First-principles data

Task: estimate the GAM result for orthorhombic In4GaP4Sb in Imm2, #44.
Answer: unit cell volume (20 atoms) 544.6 Å³

Q: What does SevenNet-0 (machine-learned potential) give for tetragonal HfRu2Si2 in I4/mmm, #139?
A: The unit cell volume is 155.8 Å³ and the number of atoms in the cell is 10.

Task: estimate the r2SCAN result for MnFe4Ga in P-1.
Answer: unit cell volume (12 atoms) 150.0 Å³

Q: What does PBEsol give for orthorhombic Hf2SnGeO8 in Imm2, #44?
A: The unit cell volume is 278.8 Å³ and the number of formula units Z is 2.

Task: estimate the r2SCAN result for MgZn2Se3 in Imm2.
Answer: unit cell volume 286.3 Å³ and number of formula units Z 2

Q: What does MACE-MPA-0 (machine-learned potential) give for PbSi4C4Sn in Imm2?
A: The unit cell volume is 282.3 Å³ and the number of formula units Z is 2.

Q: What does r2SCAN give for rhombohedral Sr3Cu2Al7 in R-3m, #166?
A: The unit cell volume (hexagonal axes, Z = 3) is 745.9 Å³.

Q: What does PBE give for GdFeO3-type lanthanum titanium trioxide?
A: The unit cell volume (20 atoms) is 250.0 Å³ and the volume per atom is 12.50 Å³.

Task: estimate the rev-vdW-DF2 result for trigonal ordered Mo2Se0.5S0.5 in P3m1, #156.
Answer: unit cell volume (12 atoms) 193.7 Å³ and volume per atom 16.14 Å³

Q: What does PBEsol give for orthorhombic LaY2IrO7 in Cmcm, #63?
A: The unit cell volume is 575.0 Å³ and the number of atoms in the cell is 44.

Task: estimate the PBEsol result for tetragonal lanthanum dicarbide.
Answer: unit cell volume (6 atoms) 98.73 Å³

Q: What does optB88-vdW give for tetragonal Ga4AlSb5 in I-4m2, #119?
A: The unit cell volume is 609.4 Å³ and the number of formula units Z is 2.

Q: What does PET-MAD-S 1.6 (machine-learned potential) give for bcc indium?
A: The unit cell volume is 52.85 Å³, the number of atoms in the cell is 2 and the volume per atom is 26.42 Å³.

Task: estimate the PBE result for orthorhombic BaNi2Si2 in Cmcm, #63.
Answer: unit cell volume 399.2 Å³, number of atoms in the cell 20 and volume per atom 19.96 Å³

Q: What does r2SCAN give for monoclinic CdAl2O4 (cadmium aluminate) in P21/m, #11?
A: The unit cell volume (Z = 2) is 143.2 Å³.

Task: estimate the r2SCAN+D3(BJ) result for orthorhombic CIF3 (trifluoroiodomethane) in Cmc21, #36.
Answer: unit cell volume (20 atoms) 388.3 Å³